compound	symmetry	case	method	remark	result
YZrCu4	P4/mmm	-	r²SCAN	-	log-log slope of magnetic moment versus volume 0.24; K 109 GPa
intermetallic Ag3Sn	Fm-3m	-	r²SCAN	-	average QTAIM charge of Ag -0.07 e; average QTAIM charge of Sn 0.22 e
intermetallic FePt15Zn4	P4/mmm	-	r²SCAN	-	average QTAIM charge of Fe 1.06 e; average QTAIM charge of Pt -0.29 e; average QTAIM charge of Zn 0.81 e
Ti6C4As	Cmcm	-	r2SCAN with the coupling to phonons	-	linear specific heat coefficient γel (r2SCAN, incl. any SOC correction) 6.22 mJ/(mol K²)
intermetallic Rh3CoNi3Al7	P1	neutral cobalt-on-nickel antisite defect (Co_Ni) (next to 8 Al, 2 Co and 4 Rh), relative to the pure elements, supercell of 28 atoms	HSE06	doubtful: it includes the strain energy of another functional's geometry	E_f 0.17 eV
C10H10ClNO	P21	-	r2SCAN+rVV10	-	electron effective mass for density of states calculations 6.2 m_e; effective density of states for electrons at T = 300 K 3.9e+20 cm^-3; E_CB2 − E_CB1 0.00 eV; hole eff. mass 3.0 m_e; hole DOS mass mdh 3.7 m_e; VB effective density of states at 300 K 1.8e+20 cm^-3
La8Te4SeS3	R-3m	-	r2SCAN+rVV10	-	unscreened Drude plasma frequency ħω_p 2.19 eV; minimum Drude plasma frequency over polarization directions 1.29 eV; lowest plasmon excitation energy 11.04 eV; Q_LSP (−ε′/ε″) at 633 nm 0.31; percentage of solar radiation absorbed by an opaque slab 51 %; VLT (10 nm film) 74 %
RbK2UBr6 (rubidium potassium uranium bromide)	R3	-	r2SCAN+U	-	distance to the convex hull 35 meV atom⁻¹; ρ_calc 3.53 g/cc